{"compound": "pyrite-type CdO2", "system": "holes", "method": "HSE06 with spin–orbit coupling", "Seebeck coefficient α for a doping density of 1e+18/cm³ at 900 K [uV/K]": 799, "Seebeck coefficient α for a doping density of 1e+19/cm³ at 900 K [uV/K]": 601, "Seebeck coefficient α for a doping density of 1e+20/cm³ at 900 K [uV/K]": 404, "Seebeck coefficient α for a doping density of 1e+21/cm³ at 900 K [uV/K]": 221}
{"compound": "trigonal BaInVF6", "space_group": "P3m1, no. 156", "method": "r2SCAN+U", "conduction-band effective mass parallel to the ab plane [m_0]": 37, "electron effective mass along c [m_0]": 20}
{"compound": "tetragonal Ti4CrMoFe2", "space_group": "P4/mmm, no. 123", "method": "PET-OMat-S (machine-learned potential)", "ΔHf [eV/atom]": -0.2}
{"compound": "monoclinic K2S2O5 (010) surface", "space_group": "P21/m, no. 11", "system": "9.2 Å thick", "method": "DFT (r2SCAN)", "surface energy γ [J/m^2]": 0.3}
{"compound": "hexagonal FeGe", "space_group": "P6/mmm, no. 191", "method": "Meep, on r2SCAN", "extinction ratio of the wire grid at 193 nm [dB]": 20.4, "TM transmittance of the wire-grid polarizer at 193 nm [%]": 33}
{"compound": "tetragonal TiPd2Pt9", "space_group": "P4/mmm, no. 123", "method": "DFT (r2SCAN)", "bare Drude plasma energy [eV]": 4.66, "minimum Drude plasma frequency over polarization directions [eV]": 3.50, "localized surface plasmon resonance quality factor −ε1/ε2 at 633 nm": 0.66, "solar absorptance αs (opaque) [%]": 26, "VLT (10 nm film) [%]": 16, "width of the energy range where the principal components of Re ε differ in sign [eV]": 0.00}
{"compound": "orthorhombic SrMnNiGe2", "space_group": "F222, no. 22", "system": "F222 ordered phase", "method": "PBEsol+DMFT", "largest long-lived d-shell local moment in the paramagnetic state [μ_B]": 3.277, "largest instantaneous d-shell magnetic moment [μ_B]": 3.483}
{"compound": "RbSr2US5", "space_group": "Immm", "method": "r2SCAN+rVV10", "hull distance [meV per atom]": 55, "cohesive energy [eV/atom]": 4.86, "density ρ [g/cm^3]": 4.11, "formation energy with SOC [eV/atom]": -1.971}
{"compound": "orthorhombic Y2Ir2Ga", "space_group": "Immm, no. 71", "method": "DFT (r2SCAN)", "density ρ [g/cm^3]": 10.44, "signed distance to the hull of all other phases (positive above) [meV per atom]": -21, "cohesive energy [eV/atom]": 6.01, "electronic density of states at the Fermi level N(EF) [per eV per atom]": 0.50}
{"compound": "rhombohedral Hf2RuAl3", "space_group": "R-3m, no. 166", "method": "DFT (r2SCAN)", "density of states at the Fermi level [per eV per atom]": 0.74}
{"compound": "cubic FeAu7", "space_group": "Fm-3m, no. 225", "method": "BEEF-vdW", "remark": "not the ground state", "average DOS within approximately ±0.2 eV of the Fermi level [states/eV per atom]": 0.939, "spin polarisation near the Fermi level [%]": -66.74, "largest on-site spin moment [μ_B]": 3.091}
{"compound": "tetragonal Ru4CoPtAl6", "space_group": "P4/mmm, no. 123", "system": "under biaxial strain of -1% in the (001) plane", "method": "SCAN", "average DOS within approximately ±0.4 eV of the Fermi level [states/eV per atom]": 0.532}
{"compound": "rhombohedral GaPO4", "space_group": "R-3, no. 148", "method": "DFT (r2SCAN)", "occupation n_2p per O atom": 5.0, "occupied O 2p band centre relative to the VBM [eV]": -2.41}
{"compound": "Sr2SiF8", "space_group": "C2/m", "system": "+1% uniaxial strain along [001]", "method": "r2SCANh", "calculated lowest direct bandgap [eV]": 8.636, "strain energy Es [meV per atom]": 0.509, "tension-positive uniaxial stress [GPa]": 1.151}
{"compound": "stannite Cu2ZnSiTe4", "space_group": "I-42m, no. 121", "method": "r2SCAN and r2SCAN+rVV10", "high-frequency dielectric constant": 11.1, "lattice contribution to the static dielectric constant": 1.54, "optical refractive index": 3.34, "optical anisotropy Δn": 0.141, "reflectance in the transparent region below the gap": 0.290, "electronic polarizability volume [Å³ per formula unit]": 38.6}
{"compound": "cubic perovskite RbMgF3", "space_group": "Pm-3m", "method": "DFT (r2SCAN)", "vibrational frequency with the highest IR intensity [cm-1]": 291, "intensity of the strongest IR band [km/mol]": 587, "sum of IR intensities [km/mol]": 1136, "highest longitudinal-optic (LO) polar mode frequency [cm-1]": 507}
{"compound": "La0.5Bi0.5YO3/BaZr0.25Sn0.75O3 on BaZr0.25Sn0.75O3(001)", "method": "a dielectric-dependent hybrid with spin–orbit coupling", "valence band offset of La0.5Bi0.5YO3 with respect to BaZr0.25Sn0.75O3 [eV]": 1.625, "calculated band gap of La0.5Bi0.5YO3 [eV]": 4.043, "calculated band gap of BaZr0.25Sn0.75O3 [eV]": 4.646}
{"compound": "Pt2TeS6", "space_group": "P-31m", "method": "hybrid DFT (HSE06)", "calculated monolayer bandgap Eg [eV]": 1.27}
{"compound": "K2Te (110) on Ca3BiN (110)", "method": "r2SCAN+rVV10", "work of interfacial separation [J/m^2]": 0.513, "shortest nearest-neighbor distance across the interface [Å]": 2.82, "interface dipole potential step ΔV [eV]": 0.127}
{"compound": "NbMo2Se2Te4", "space_group": "P3m1", "method": "optB88-vdW", "average DOS within approximately ±0.2 eV of the Fermi level [states/eV per atom]": 0.492}
{"compound": "NiRu2", "space_group": "C2/c", "method": "DFT (r2SCAN)", "worst-axis resistivity scaling figure of merit ρ0 × λ [×10⁻¹⁶ Ω m²]": 10.4, "current spin polarization [%]": 4}
{"compound": "P21/m HfTe3(001) on C2/m Lu2Si2O7(010)", "method": "r2SCAN+rVV10 with HSE06 band edges", "remark": "this method failed a lab check: a barrier's change between two metals on one substrate", "n-type Schottky barrier height [eV]": 5.06, "p-type Schottky barrier height [eV]": 1.66}
{"compound": "rhombohedral ScSiO", "space_group": "R-3m, no. 166", "method": "RPA@r2SCAN", "ΔHf [eV/atom]": -2.2}
{"compound": "trigonal Sn2NiF6", "space_group": "P-3, no. 147", "method": "PBEsol+DMFT", "largest long-lived d-shell local moment in the paramagnetic state [μ_B]": 1.936, "largest instantaneous d-shell magnetic moment [μ_B]": 1.953}